First-principles data

SmRh3 (P63/mmc) by r2SCAN → unscreened plasma energy of free electrons 3.73 eV, least unscreened plasma energy over polarisations 3.38 eV, lowest plasmon 10.09 eV, plasmonic quality −ε1/ε2 at 633 nm 0.37, sunlight absorbed by an opaque piece 33 %, daylight through a 10 nm film 17 %